DFT (r2SCAN) predicts that Cu2ScInS4 (copper scandium indium sulfide) (I-42m, no. 121) has a unit cell volume (Z = 2) of 336.6 Å³.
DFT (r2SCAN) predicts that intermetallic BaTi3Ga5 (C2/m, no. 12) has a unit cell volume of 2877 Å³, a number of formula units Z of 16 and a volume per atom of 19.98 Å³.
r2SCAN+rVV10 predicts that B3ON2F (Pnma, no. 62) has a volume of the conventional unit cell (28 atoms) of 263.8 Å³.
PET-OMAD-S (machine-learned potential) gives Nb2CN (P3m1, no. 156) a volume of the conventional unit cell of 87.84 Å³ and a number of atoms in the cell of 8.